{"formula": "GdNaTe₂", "sg": "R3̄m, No. 166", "xc": "hybrid DFT (HSE06)", "theoretical band gap E_g [eV]": 1.81}
{"formula": "Ga₃MnNi₂ (110) surface", "sg": "P4/mmm, No. 123", "case": "5.8 Å thick layer", "xc": "DFT (r2SCAN)", "D(E) averaged from about 0.2 eV below to about 0.2 eV above E_F [states/eV per atom]": 0.503, "maximum local spin moment [Bohr magnetons]": 4.102}
{"formula": "Ag6Zn2In", "sg": "C2/c", "xc": "DFT (r2SCAN)", "V_zz at the Zn nucleus [×10²¹ V/m²]": 1.13, "η_Q(Zn)": 0.26, "Zn quadrupolar coupling magnitude [MHz]": 3.33, "highest NQR transition frequency for Zn [MHz]": 0.987, "V_zz at the In nucleus [×10²¹ V/m²]": 2.66, "η_Q(In)": 0.59}
{"formula": "La2Pd6P", "sg": "R-3m", "case": "(0001) surface, 22.6 Å film", "xc": "r2SCAN+SOC", "D(E) averaged from about 0.2 eV below to about 0.2 eV above E_F [states/eV per atom]": 0.471}
{"formula": "CdO₇P₂Sr", "sg": "P2₁/c, No. 14", "xc": "r2SCAN shifted to the HSE06 gap", "refractive index extrapolated to infinite wavelength": 1.64, "high-frequency relative permittivity": 2.68, "589 nm refractive index": 1.65, "birefringence in the long-wavelength limit": 0.012, "birefringence Δn at 589 nm": 0.012, "Abbe number V_d": 71}
{"formula": "Ba2Sc2O5", "sg": "Ima2", "case": "at 300 K", "xc": "DFT (r2SCAN)", "κ_L,a [W/mK]": 2.7, "b-direction phonon thermal conductivity k_ph [W/mK]": 3.0, "lattice thermal conductivity along the c axis [W/mK]": 3.9}
{"formula": "CeScSi₃", "sg": "Cmcm, No. 63", "xc": "DFT (r2SCAN)", "unscreened plasma frequency [eV]": 1.88, "√⟨v_F²⟩ [×10⁵ m/s]": 1.93, "product of electrical resistivity ρ and carrier mean free path λ [×10⁻¹⁶ Ω m²]": 30.9, "lowest plasma frequency ω_p [eV]": 1.40, "ω_p,max [eV]": 2.51, "figure of merit ρλ along the optimal transport axis [×10⁻¹⁶ Ω m²]": 18.9}
{"formula": "Ba3Bi2RuO9", "sg": "P-1", "xc": "DFT (r2SCAN)", "maximum phonon frequency [cm^-1]": 663, "phonon band centre [cm^-1]": 240, "Θ_D from the first moment of the phonon DOS [K]": 461, "largest phonon DOS gap [cm^-1]": 16, "ZPVE [meV atom⁻¹]": 44.7, "c_v at 298 K [kJ/(kg K)]": 0.302}
{"formula": "Ba3ScRhO6", "sg": "R-3c", "xc": "DFT (r2SCAN)", "remark": "without LO-TO splitting", "top zone-centre optical mode [cm^-1]": 577}
{"formula": "MgSb₂Sn", "sg": "I4̄2d, No. 122", "case": "Fe(Sn) center", "xc": "hybrid DFT (HSE06)", "E(-2/-1) - E_VBM [eV]": 0.76, "E_CBM - E(-2/-1) [eV]": 0.26}
{"formula": "4H-GaN", "sg": "P63mc", "xc": "DFT (r2SCAN)", "theoretical Kane energy at the minimum direct band gap [eV]": 11.34}
{"formula": "LaNi₃Zn₉", "sg": "C2/m, No. 12", "xc": "DFT (r2SCAN)", "volume-normalised absorption cross-section of a small spherical particle in water over 400–700 nm [μm²/μm³]": 15, "volume-normalised absorption cross-section of a small spherical particle in water over 700–1350 nm [μm²/μm³]": 5.0}
{"formula": "BaSr2Zn3O6", "sg": "C2", "xc": "hybrid DFT (HSE06)", "ΔE_f [eV per atom]": -2.13}
{"formula": "FO₁₇Pr₅Se₃Si₂", "sg": "P1̄, No. 2", "case": "V(Si) center, most favourable growth environment for this defect, position 2i, (x, y, z) = (0.12, 0.72, 0.38)", "xc": "r2SCAN with HSE06 band edges", "energy of defect formation with the Fermi level at the gap centre [eV]": 3.43}
{"formula": "BaLaLiS₃", "sg": "Pnma, No. 62", "xc": "r2SCAN+rVV10 shifted to the HSE06 gap", "theoretical absorption onset energy minus bandgap [eV]": 0.52, "direct absorption edge (α = 10 μm⁻¹) [eV]": 3.81, "direct optical absorption coefficient α at λ = 589 nm [per μm]": 0.00, "ideal PCE at 0.5 μm absorber thickness (direct transitions only) [%]": 2.9}
{"formula": "AuBa₂Ga₄Pt₃", "sg": "P4̄m2, No. 115", "xc": "DFT (r2SCAN)", "average Ba Bader charge [e]": 1.31, "average Pt Bader charge [e]": -1.21, "average Au Bader charge [e]": -0.79, "average Ga Bader charge [e]": 0.45}
{"formula": "Be₂S₅ScSm", "sg": "C222₁, No. 20", "xc": "r2SCAN+rVV10", "remark": "4f moments left out", "magnetization M [μB/atom]": 0.00}
{"formula": "As₄CdGa₄S (112̄0) surface", "sg": "R3m, No. 160", "case": "terminated by As4CdGa4S over As4CdGa4S", "xc": "DFT (r2SCAN)", "surface energy per unit area [J/m²]": 0.65}
{"formula": "Cl₆CrCsMg", "sg": "P312, No. 149", "xc": "r2SCAN+U+rVV10", "magnetization M [μB/atom]": 0.33}
{"formula": "Mg₃Ni₄Sc", "sg": "P4/mmm, No. 123", "xc": "DFT (r2SCAN)", "ΔE_f [eV per atom]": -0.18}
{"formula": "Al₂CrZr₆", "sg": "P6̄2m, No. 189", "xc": "DFT (r2SCAN)", "average Zr Bader charge [e]": 0.77, "average Cr Bader charge [e]": -1.67, "average Al Bader charge [e]": -1.48}
{"formula": "Ba₂GaLaS₅", "sg": "Cmc2₁, No. 36", "xc": "r2SCAN+rVV10", "compression modulus [GPa]": 44}
{"formula": "CePd₂Si", "sg": "Pnma, No. 62", "xc": "hybrid DFT (HSE06)", "theoretical band gap E_g [eV]": 0.00}
{"formula": "tetragonal NbAs(001)/hexagonal Pt₂Ge(101̄1) interface", "xc": "r2SCAN+rVV10", "d_min (film–substrate) [angstrom]": 2.67}
{"formula": "LiMgPtSb", "sg": "F4̄3m, No. 216", "xc": "DFT (r2SCAN)", "absorptive part of the interband relative permittivity at 3 eV": 16, "absorptive part of the interband relative permittivity at 5 eV": 8.2}
{"formula": "CuRh₂Sb", "sg": "I4/mmm, No. 139", "xc": "DFT (r2SCAN)", "4d-projected local density of states at the Fermi level per eV per rhodium atom": 0.40, "3d-projected local density of states at the Fermi level per eV per copper atom": 0.12, "5s-projected local density of states at the Fermi level per eV per antimony atom": 0.030, "5p-projected local density of states at the Fermi level per eV per antimony atom": 0.19}
{"formula": "Mn₂OsSi", "sg": "Pmmm, No. 47", "xc": "PET-OMat-S (machine-learned potential)", "remark": "without LO-TO splitting", "top zone-centre optical mode [cm^-1]": 355}
{"formula": "Ba₂O₁₆Zr₇", "sg": "R3̄, No. 148", "case": "N(O) center, Wyckoff site 18f, x = 0.01, y = 0.29, z = 0.14, optimal growth conditions for forming this defect", "xc": "r2SCAN with HSE06 band edges", "remark": "further charges may be stable", "energy of defect formation with the Fermi level at the gap centre [eV]": 1.26}
{"formula": "K2PbZnCl6", "sg": "R-3", "xc": "r2SCAN shifted to the HSE06 gap with spin–orbit coupling", "direct absorption edge (α = 1 μm⁻¹) [eV]": 4.31, "theoretical absorption onset energy minus bandgap [eV]": 0.55, "direct absorption edge (α = 10 μm⁻¹) [eV]": 4.31, "direct optical absorption coefficient α at λ = 589 nm [per μm]": 0.00, "ideal PCE at 0.5 μm absorber thickness (direct transitions only) [%]": 0.0}
{"formula": "Ca₂GaInO₅", "sg": "Cmc2₁, No. 36", "xc": "DFT (r2SCAN)", "ΔE_f [eV per atom]": -2.55}
{"formula": "BaHgSe₂", "sg": "Pmc2₁, No. 26", "xc": "revPBE", "ΔE_f [eV per atom]": -1.10}
{"formula": "ScZn₈Zr₃", "sg": "P3m1, No. 156", "xc": "DFT (r2SCAN)", "μ_0M_s [T]": 0.27, "spin polarization at E_F [%]": 2}